DFT results

Formula & Symmetry & Method & Result \\
\hline
NaMnP$_{2}$O$_{7}$ & P2$_{1}$ & r²SCAN+U & mean Bader charge (Na) 0.91 e; mean Bader charge (Mn) 1.98 e; mean Bader charge (P) 3.88 e; mean Bader charge (O) -1.52 e \\
Ca$_{2}$ZnRhO$_{6}$ & P2$_{1}$/c & DFT-r2SCAN & mean Bader charge (Ca) 1.61 e; mean Bader charge (Zn) 1.42 e; mean Bader charge (Rh) 1.96 e; mean Bader charge (O) -1.10 e \\
WRuIr$_{2}$ & Cmcm & DFT-r2SCAN & mean Bader charge (W) 1.23 e; mean Bader charge (Ru) -0.02 e; mean Bader charge (Ir) -0.60 e \\
Pt$_{14}$CuIn & Amm2 & DFT-r2SCAN & mean Bader charge (Pt) -0.11 e; mean Bader charge (Cu) 0.39 e; mean Bader charge (In) 1.09 e \\
Nb6RhC4 & Cmcm & DFT-r2SCAN & mean Bader charge (Nb) 1.52 e; mean Bader charge (Rh) -1.65 e; mean Bader charge (C) -1.87 e \\
C5H9CdClN2S3 & P-1, No. 2 & r²SCAN+rVV10 & mean Bader charge (N) -1.41 e; mean Bader charge (H) 0.11 e; mean Bader charge (Cd) 1.24 e; mean Bader charge (C) 0.12 e; mean Bader charge (S) 0.24 e; mean Bader charge (Cl) -0.68 e \\
Y$_{6}$SnSe$_{2}$S$_{3}$ & C2/m & DFT-r2SCAN & mean Bader charge (Y) 1.71 e; mean Bader charge (Sn) -1.94 e; mean Bader charge (Se) -1.55 e; mean Bader charge (S) -1.75 e \\
C10H9F2N3O & P-1 & r²SCAN+rVV10 & mean Bader charge (C) 0.48 e; mean Bader charge (H) 0.09 e; mean Bader charge (O) -1.25 e; mean Bader charge (N) -1.01 e; mean Bader charge (F) -0.68 e \\